compound	space group	method	result
Ag	Im-3m	DFT (PBE)	volume of the unit cell (2 atoms) 35.84 Å³; volume per atom 17.92 Å³
Mn3CoH	P4/mmm	r2SCAN meta-GGA	volume of the unit cell (5 atoms) 55.35 Å³; volume per atom 11.07 Å³
Ba3Sn4Bi	I4/mcm	r2SCAN+rVV10	volume of the unit cell 1132 Å³; number of formula units Z 4
BaCaCuO3	C2/m	r2SCAN+U	volume of the unit cell (Z = 4) 350.9 Å³
SrAlSiH	P3m1	r2SCAN+rVV10	volume of the unit cell 75.76 Å³; number of formula units Z 1
PdAu	R-3m	DFT-LDA	volume of the unit cell (hexagonal axes, 6 atoms) 92.01 Å³
Cu2MgSbSe4	I-42m	r2SCAN+rVV10	volume of the unit cell (16 atoms) 390.2 Å³
MgHg3Te4	P-43m	r2SCAN meta-GGA	volume of the unit cell 280.7 Å³; number of formula units Z 1